First-principles data

InBi in P4/nmm by r2SCAN+rVV10 => overall nucleus-to-nucleus thickness of the 2D sheet 3.90 Å, layer strain upon isolation from the bulk -5.3 %, interlayer distance in the bulk crystal 5.16 Å, shortest interlayer contact 3.70 Å
Ba4In2O7 in Cmcm by r2SCAN+rVV10 => overall nucleus-to-nucleus thickness of the 2D sheet 11.26 Å, interlayer distance in the bulk crystal 13.91 Å, shortest interlayer contact 3.56 Å
InGaS3 in Cmc21 by r2SCAN+rVV10 => overall nucleus-to-nucleus thickness of the 2D sheet 7.12 Å, interlayer distance in the bulk crystal 9.62 Å, shortest interlayer contact 3.74 Å
Y8C3N in R-3m by r2SCAN+rVV10 => overall nucleus-to-nucleus thickness of the 2D sheet 2.74 Å, layer strain upon isolation from the bulk -0.8 %, interlayer distance in the bulk crystal 6.06 Å, shortest interlayer contact 3.94 Å
Na2Mg(SO3)2·2H2O in P-1 by r2SCAN+rVV10 => overall nucleus-to-nucleus thickness of the 2D sheet 5.22 Å, interlayer distance in the bulk crystal 6.57 Å, shortest interlayer contact 1.68 Å
C6H8MnO4S2 in P21212 by r2SCAN+rVV10 => overall nucleus-to-nucleus thickness of the 2D sheet 8.92 Å, interlayer distance in the bulk crystal 8.09 Å, shortest interlayer contact 2.18 Å
In4BrCl3 in Pmn21 by r2SCAN+rVV10 => overall nucleus-to-nucleus thickness of the 2D sheet 3.74 Å, interlayer distance in the bulk crystal 6.64 Å, shortest interlayer contact 3.72 Å
NiCoTe4 in C2/m by r2SCAN+rVV10 => overall nucleus-to-nucleus thickness of the 2D sheet 2.86 Å, layer strain upon isolation from the bulk -4.3 %, interlayer distance in the bulk crystal 5.38 Å, shortest interlayer contact 3.56 Å
Ni2MnTe3 in P21/m by r2SCAN+rVV10 => overall nucleus-to-nucleus thickness of the 2D sheet 3.63 Å, interlayer distance in the bulk crystal 6.57 Å, shortest interlayer contact 3.78 Å
GaSe in R-3m by r2SCAN+rVV10 => overall nucleus-to-nucleus thickness of the 2D sheet 4.73 Å, layer strain upon isolation from the bulk 0.0 %, interlayer distance in the bulk crystal 8.02 Å, shortest interlayer contact 3.94 Å
ordered In0.5Ga0.5Te0.5Se0.5 in P3m1 by r2SCAN+rVV10 => overall nucleus-to-nucleus thickness of the 2D sheet 5.17 Å, layer strain upon isolation from the bulk -0.5 %, interlayer distance in the bulk crystal 8.40 Å, shortest interlayer contact 4.01 Å
Ni3Ge2O5(OH)4 in P31m by r2SCAN+U+rVV10 => overall nucleus-to-nucleus thickness of the 2D sheet 5.39 Å, layer strain upon isolation from the bulk 0.0 %, interlayer distance in the bulk crystal 7.35 Å, shortest interlayer contact 1.94 Å
PaOIBr in R3m by r2SCAN+rVV10 => overall nucleus-to-nucleus thickness of the 2D sheet 4.53 Å, layer strain upon isolation from the bulk 0.0 %, interlayer distance in the bulk crystal 7.84 Å, shortest interlayer contact 4.00 Å
CH5NTeZn in Pbca by r2SCAN+rVV10 => overall nucleus-to-nucleus thickness of the 2D sheet 9.02 Å, interlayer distance in the bulk crystal 8.79 Å, shortest interlayer contact 2.27 Å
BaLaIr in R-3m by r2SCAN+rVV10 => overall nucleus-to-nucleus thickness of the 2D sheet 3.10 Å, layer strain upon isolation from the bulk 0.3 %, interlayer distance in the bulk crystal 7.04 Å, shortest interlayer contact 4.36 Å
ErHCl in R-3m by r2SCAN+rVV10 => overall nucleus-to-nucleus thickness of the 2D sheet 6.02 Å, layer strain upon isolation from the bulk 0.0 %, interlayer distance in the bulk crystal 8.98 Å, shortest interlayer contact 3.65 Å
Ag3IrBr8 in R-3m by r2SCAN+rVV10 => overall nucleus-to-nucleus thickness of the 2D sheet 2.92 Å, layer strain upon isolation from the bulk -0.4 %, interlayer distance in the bulk crystal 5.81 Å, shortest interlayer contact 3.64 Å